DFT results

MgGe0.125Si0.875As2 [I-42d], random alloy / DFT (r2SCAN) / ⟨dNN(Ge–As)⟩ 2.43 Å / ⟨dNN(Si–As)⟩ 2.36 Å
Cd0.938V0.062S [P6_3mc, No. 186], random solid solution / r²SCAN+rVV10 / ⟨dNN(Cd–S)⟩ 2.53 Å / ⟨dNN(V–S)⟩ 2.41 Å
Gd0.667Y2.333GaO6 [Cmc2_1, No. 36], random solid solution / DFT (r2SCAN) / ⟨dNN(Gd–O)⟩ 2.38 Å / ⟨dNN(Y–O)⟩ 2.36 Å
ZrC0.733N0.267 [Fm-3m, No. 225], random solid solution / DFT (r2SCAN) / ⟨dNN(Zr–C)⟩ 2.34 Å / ⟨dNN(Zr–N)⟩ 2.35 Å
W0.75Ta0.25S2 [R3m, No. 160], random solid solution / r²SCAN+rVV10 / ⟨dNN(W–S)⟩ 2.41 Å / ⟨dNN(Ta–S)⟩ 2.45 Å
Ti0.25V0.75Al3 [I4/mmm, No. 139], random solid solution / DFT (r2SCAN) / ⟨dNN(Ti–Al)⟩ 2.77 Å / ⟨dNN(V–Al)⟩ 2.75 Å